Q: What does r2SCAN give for MgNiCu2 (space group P4/mmm)?
A: The ε_2 at 3 eV excluding the intraband (Drude) term is 9.3 and the ε_2 at 5 eV excluding the intraband (Drude) term is 7.0.